interface between Ir (111) and MoSi$_2$ (101) (molybdenum disilicide structure) by r2SCAN+rVV10 => interfacial separation 1.81 angstrom
interface between Cr (110) and LiTaO$_3$ (11$\bar{2}$0) (lithium niobate structure) by r2SCAN+rVV10 => interfacial separation 1.36 angstrom
interface between Pt (001) and Si$_3$N$_4$ (0001) (α-silicon nitride structure) by r2SCAN+rVV10 => interfacial separation 1.74 angstrom
interface between Cr (110) and Sr-terminated SrHfO$_3$ (010) (orthorhombic perovskite structure) by r2SCAN+rVV10 => interfacial separation 2.40 angstrom